Q: What does HSE06 give for a neutral Te interstitial in Y8Ge5Te (I-4) (28-atom cell, from the pure elements) (remark: doubtful: it includes the strain energy of another functional's geometry)?
A: The defect formation energy is 0.65 eV.

Q: What does r2SCAN with the RPA's correction give for a neutral O monovacancy (V_O) in BiInTeO₆ (P3̄1c, no. 163)?
A: The energy of a vacancy of O with the RPA's correction is 2.86 eV.

Task: estimate the HSE06 result for O vacancy in LaBiCu2O2S2 (P4mm) (remark: further charges may be stable).
Answer: transition level above valence band (+2/0) 0.76 eV and transition level below conduction band (+2/0) 0.66 eV

Q: What does HSE06 give for Ba₄Fe₃O₁₀ (I4/mmm, no. 139)?
A: The theoretical gap of one spin is 1.73 eV.

Q: What does r2SCAN+U give for In₂AlVO₆ (R3, no. 146)?
A: The distance to the next valence band of its spin is 0.06 eV.

Task: estimate the r2SCAN+rVV10 result for LiGaZrCl₆ (P3̄1c, no. 163).
Answer: energy of formation -1.86 eV per atom

Task: estimate the HSE06 result for CaGa₂SSe₃ (P1, no. 1).
Answer: mean electron mass 0.26 electron masses

Task: estimate the LDA result for TaIr₃Al₂ (P4/mmm, no. 123).
Answer: density of states within about 0.4 eV of the Fermi level 0.288 states/eV per atom

Task: estimate the r2SCAN result for LaYCo4B4 (P4/mmm).
Answer: wavelength (dip in reflectance) 410 nm and reflectance (dip in reflectance) 36 %

Task: estimate the r2SCAN with HSE06 band edges result for an Al antisite on the Ca site (Al_Ca) in alpha-CaAlF₅ (C2/c, no. 15) (remark: further charges may be stable).
Answer: emission width at 300 K (hole capture at charge -1) 0.91 eV

Task: estimate the r2SCAN+rVV10 result for Ag₃TeS₄ (I4̄2m, no. 121).
Answer: plasma frequency 1.85 eV, rms Fermi velocity 2.79 ×10⁵ m/s, resistivity times mean free path 40.3 ×10⁻¹⁶ Ω m², lowest plasma frequency 1.25 eV, highest plasma frequency 2.09 eV and resistivity times mean free path along best axis 31.4 ×10⁻¹⁶ Ω m²

Q: What does r2SCAN+rVV10 give for Fr₃Ca₂I₂Cl₅ (I4/mmm, no. 139)?
A: The theoretical least direct gap is 4.83 eV, the theoretical band gap with spin-orbit coupling is 4.48 eV and the theoretical least direct gap with spin-orbit coupling is 4.48 eV.

Task: estimate the HSEsol result for BiTeI (P3m1).
Answer: theoretical band gap 1.63 eV
When it is measured, the optical gap is 0.46 eV (light polarised E parallel to c, possibly direct transition).

Q: What does r2SCAN+rVV10 give for Cs₃Hg₄ (Immm, no. 71)?
A: The bulk modulus is 11 GPa.

Task: estimate the r2SCAN result for ordered Hf₀.₇₅Zr₀.₂₅O₂ (I4̄2m, no. 121).
Answer: mean phonon frequency (Hf) 148 cm-1, mean phonon frequency (Zr) 219 cm-1 and mean phonon frequency (O) 457 cm-1

Task: estimate the r2SCAN result for La₂Ni₂GeSi (P4mm, no. 99).
Answer: states at the Fermi level 0.71 per eV per atom

Q: What does r2SCAN+rVV10 give for a-Te-Ge-In (23 at.% Ge and 15 at.% In, balance Te) (remark: a learned potential made the glass; this method failed its lab check; its conductivities tend to be low)?
A: The Allen-Feldman thermal conductivity (600 K) is 0.141 W/(m K).

Task: estimate the PBEsol+DMFT at 600 K with a fixed double counting result for NbCrCo (Amm2, no. 38).
Answer: magnetic ions' share of the states at the poorer edge of the gap by DMFT, taken as 0 if there is no gap or a wide band sets it 0.00 % and mean lasting moment of the Cr atoms by DMFT 0.32 μB

Task: estimate the r2SCAN+rVV10 result for C₁₈H₃₄CoN₄O₁₄ (P1̄, no. 2).
Answer: nearest neighbours (Co–O) 2.04 Å

Q: What does r2SCAN+rVV10 give for CuScGeTe₃ (Cmcm, no. 63) (remark: has imaginary modes; without LO-TO splitting)?
A: The top optical phonon is 242 cm⁻¹.

Task: estimate the HSE06 + SOC result for electrons in BaZnPb (P63/mmc).
Answer: Seebeck coefficient at 300 K (doping 1e+18 per cm³) -22 μV/K, Seebeck coefficient at 300 K (doping 1e+19 per cm³) -22 μV/K, Seebeck coefficient at 300 K (doping 1e+20 per cm³) -25 μV/K and Seebeck coefficient at 300 K (doping 1e+21 per cm³) -46 μV/K

Q: What does HISS give for Y2ZnIn (P4/mmm) (-2.4% uniaxial strain along [001])?
A: The theoretical band gap is 0.00 eV.

Task: estimate the r2SCAN result for ZnTaNi2 (P4/mmm).
Answer: density 11.78 g/cm³, mean distance to the nearest neighbour 2.533 Å, lattice constant a 2.764 Å, lattice constant c 6.708 Å and mean distance from the Zn site to its 14 nearest neighbours 2.691 Å

Q: What does r2SCAN + SOC give for conduction-band electrons in Cu₂GaAlSe₄ (I4̄, no. 82)?
A: The highest power factor over relaxation time (300 K) is 1.4 ×10¹⁰ W/(m K² s), the highest power factor over relaxation time (600 K) is 6.7 ×10¹⁰ W/(m K² s) and the highest power factor over relaxation time (900 K) is 15 ×10¹⁰ W/(m K² s).

Q: What does r2SCAN give for LuZn₃P₃ (P6₃/mmc, no. 194)?
A: The mean Bader basin volume (Lu) is 14.2 Å³, the mean Bader basin volume (Zn) is 14.2 Å³ and the mean Bader basin volume (P) is 25.2 Å³.

Task: estimate the r2SCAN+rVV10 result for AgMgGaSe₃ (Cm, no. 8).
Answer: energy of formation -0.80 eV per atom

Task: estimate the r2SCAN result for ErPt₂Si₂ (I4/mmm, no. 139).
Answer: unscreened plasma energy of free electrons 5.22 eV, least unscreened plasma energy over polarisations 4.81 eV, lowest plasmon 16.95 eV, plasmonic quality −ε1/ε2 at 633 nm 0.28, sunlight absorbed by an opaque piece 41 % and daylight through a 10 nm film 34 %

Q: What does r2SCAN give for LiMg₂OsH₇ (P6₃/mmc, no. 194)?
A: The energy of formation is -0.41 eV per atom.

Task: estimate the OFR2 result for SrCa2Se3 (P-3m1).
Answer: hole mass (harmonic mean over directions) 0.430 m_e

Q: What does r2SCAN+rVV10 give for amorphous Si80Al20 oxide (remark: a learned potential made the glass; this method failed its lab check; its conductivities tend to be low)?
A: The Allen-Feldman thermal conductivity (100 K) is 0.463 W/(m K), the Allen-Feldman thermal conductivity (150 K) is 0.651 W/(m K), the Allen-Feldman thermal conductivity (200 K) is 0.782 W/(m K), the Allen-Feldman thermal conductivity (250 K) is 0.878 W/(m K), the Allen-Feldman thermal conductivity (400 K) is 1.05 W/(m K) and the Allen-Feldman thermal conductivity (500 K) is 1.11 W/(m K).

Q: What does G0W0@r2SCAN, before the exciton give for Ca₄MgO₅ (I4, no. 79)?
A: The theoretical band gap by G0W0, before the exciton is 6.83 eV.

Q: What does PBEsol give for AlNbO4 (P2/c)?
A: The static permittivity is 22.6.
Experimentally, AlNbO4 (C2/m) has a static permittivity of 12 (ceramic, microwave frequency).